DFT results

Within RPBE, cubic IrSn2 in #225 is found to have an E_f of -0.24 eV/atom.
Within r2SCAN, orthorhombic Ni5Cu8Te2 in #38 is found to have an E_f of -0.02 eV/atom.